DFT results

| compound | symmetry | case | functional | remark | result |
|---|---|---|---|---|---|
| La2ScGaO6 | P2_1/c | 600 K | r2SCAN | - | lattice contribution to the thermal conductivity along a within one grain of size 100 nm 2.2 W/m·K; lattice thermal conductivity κL of an individual 100 nm crystallite along the b axis 1.9 W/m·K; κL along c in a single 100 nm grain 2.1 W/m·K |
| CuCN | P6mm | - | LDA | - | calculated bandgap energy 2.67 eV |
| P6_3/mmc InGaO3(10-10) with a Cmcm TaB(010) overlayer | - | - | r2SCAN+rVV10 with HSE06 band edges | this method failed a lab check: a barrier's change between two metals on one substrate | n-type barrier height 0.15 eV; p-type barrier height 3.15 eV |
| Li2Ba2Mg2Al2GeSiN8 | C2 | - | PBEsol, at the ground state's structure | - | estimated energy separation from the Ce³⁺ 5d state to the conduction band minimum 0.85 eV |
| AgV6O15 | P-1 | - | HSE06 | - | size of the largest magnetic moment inside any vanadium atomic sphere 0.29 μ_B |
| Sc2VPO8 | I-4m2 | SL with (m, n) = (1, 1) | PBEsol | - | ΔEf -2.99 eV per atom |
| TbPd2Ga | Pnma | - | r2SCAN | - | volume 18.2 Å³ per atom |
| InGa2Al2P5 | C2221 | - | HSE06 | - | calculated bandgap energy 2.25 eV |
| InNbF6 | R-3m | - | r2SCAN shifted to the HSE06 gap | - | absorption threshold for vertical transitions at α = 1 μm⁻¹ 3.91 eV; calculated absorption threshold measured from the band-gap energy 0.04 eV; absorption threshold for vertical transitions at α = 10 μm⁻¹ 4.19 eV; α_dir(589 nm) 0.00 per μm; ideal solar cell efficiency η (thickness L = 0.5 μm, direct absorption) 0.1 % |
| Er2SiO5 | P2_1/c | 600 K | r2SCAN | - | third-order force as a percentage of the second-order force for classical thermal displacements 19; percent of heat-carrying phonon scattering due to four-phonon processes 19; coherence contribution to lattice thermal conductivity in percent 38 |
| Ca2Cu7In12 | P-3 | - | r2SCAN | - | plasma frequency 4.43 eV; root mean square (RMS) electron velocity on the Fermi surface 6.84 ×10⁵ m/s; figure of merit ρ0λ 18.4 ×10⁻¹⁶ Ω m²; lowest plasma frequency ωp 3.98 eV; largest intraband plasma frequency 5.22 eV; best-axis ρλ 13.8 ×10⁻¹⁶ Ω m² |
| Cs2Cu2NiF6 | C2/m | - | r2SCAN+U | - | effective mass of electrons along the crystallographic b axis 0.56 m0; effective electron mass m*e (∥ [10−1]) 0.70 m0; electron effective mass at 23° from c* 0.87 m0 |
| LaNi2Ga | Pmmn | - | r2SCAN | - | volume 18.2 Å³ per atom |
| Sb(0001)–B-type pentoxide-structured Ta2O5(111) interface | - | - | r2SCAN+rVV10 with HSE06 band edges | - | n-type barrier height 1.47 eV |
| InCl3 | C2/m | holes | r2SCAN + spin-orbit coupling | - | thermoelectric power at room temperature and a carrier density of 1e+18 cm⁻³ 717 μV K⁻¹; thermoelectric power at room temperature and a carrier density of 1e+19 cm⁻³ 519 μV K⁻¹; thermoelectric power at room temperature and a carrier density of 1e+20 cm⁻³ 327 μV K⁻¹; thermoelectric power at room temperature and a carrier density of 1e+21 cm⁻³ 159 μV K⁻¹ |
| LaSe2Cl2 | C2/m | - | r2SCAN+D3(BJ) | - | density 4.089 g/cm^3; average nearest-neighbor distance 2.558 Å; lattice parameter along the a axis 6.910 Å; cell length b 14.55 Å; c 6.862 Å; conventional unit cell angle β 120.0 deg |
| SnMoTe4 | P-6m2 | neutral Te vacancy (next to 3 Mo), 24-atom cell | r2SCAN+rVV10 | - | avg. 1NN radial relaxation around the defect (+ outward, − inward) -0.046 Å; maximum atomic displacement in the host lattice 0.090 Å |
| PdNi8 | I4/mmm | - | EAM (force field) | - | lowest zone-center optical phonon frequency (negative if imaginary) 147.3 cm^-1 |
| BaIn2O4 | P21/c | - | rVV10 | - | ΔEf -2.05 eV per atom |
| HgZr4(PO4)6 | R-3 | - | r2SCAN | - | O 2p orbital occupancy per atom 5.0; VBM-referenced center of mass of the occupied O 2p partial DOS -2.72 eV |
| Ca3AlO | Pm-3m | [110] axis strained uniaxially by +0.5% | r2SCAN | - | lowest zone-center optical phonon frequency (negative if imaginary) 148.7 cm^-1 |
| MnSn3(PO4)4 | Pm | - | r2SCAN+U | - | AFM–PM transition temperature TN 3.3 K; mean-field ordering temperature 8.4 K; θCW -8.3 K; bandwidth of the spin-wave dispersion 0.87 meV; maximum spin wave speed c_max 0.68 km s⁻¹; slowest magnon speed 0.04 km s⁻¹ |
| PtAuSb | C2/m | - | r2SCAN | - | ΔEf -0.18 eV per atom |
| Zr3RhPt2Al3 | P-62m | - | r2SCAN | - | rigidity modulus 55.0 GPa; Young's modulus (Y) 148 GPa; Poisson's ratio 0.35; density 8.90 g/cm^3; bulk modulus (K) 164 GPa; AU 2.3 |
| MgLaRhGe2(100) | I-4m2 | d_slab = 10.4 Å | EV93 | - | workfunction 3.22 eV |
| K3HCl2 | P-3m1 | -0.75% uniaxial strain along [11-20] | r2SCAN | - | lowest zone-center optical phonon frequency (negative if imaginary) 68.01 cm^-1; orientationally averaged electronic relative permittivity εr,∞ 2.344; n_avg (long-wavelength limit, mean over directions) 1.531 |
| Cs2Pt3Se4 | Fmmm | - | r2SCAN and r2SCAN+rVV10 | - | high-frequency dielectric constant 6.56; phonon contribution to the static permittivity 2.47; optical refractive index 2.56; birefringence δ 0.529; sub-bandgap reflectance 0.192; electronic polarizability volume 39.8 Å³ per formula unit |
| ZrO2 | - | carbon interstitial migration, monoclinic, 2- charge state | RPA+ on HSE06's orbitals | this method missed its lab check | migration energy within the (1 0 0) plane 2.00 eV |
| UVF6 | Fm-3m | - | r2SCAN+U | - | ΔEf -3.58 eV per atom |
| Sr6Ni5O15 | R32 | - | r2SCAN+U | - | Sr RMS displacement per axis at 298 K 0.085 Å; Ni RMS displacement per axis at 298 K 0.066 Å; O RMS displacement per axis at 298 K 0.087 Å |
| YAB (YAl3(BO3)4) | - | - | vdW-DF-cx | - | bulk elastic modulus 195 GPa |
| La5AgZn4(105) | P4/mmm | La5AgZn4-terminated, with La5AgZn4 beneath | r2SCAN | - | workfunction 3.11 eV |